Q: What does r2SCAN+rVV10 give for Cs3CdBr5 (space group I4/mcm)?
A: The unit cell volume is 1404 Å³, the number of atoms in the cell is 36 and the volume per atom is 39.01 Å³.

Task: estimate the r2SCAN+rVV10 result for AgZn2InTe4 (space group I-42m).
Answer: conventional cell volume 490.7 Å³ and number of atoms in the cell 16

Q: What does PET-MAD-S 1.6 (machine-learned potential) give for ordered Mg0.75Zn0.25O (space group Cmmm, No. 65)?
A: The volume of the unit cell (16 atoms) is 150.1 Å³.

Q: What does r2SCAN meta-GGA give for Li2CuN (space group P6/mmm)?
A: The volume of the unit cell is 42.96 Å³, the number of formula units Z is 1 and the volume per atom is 10.74 Å³.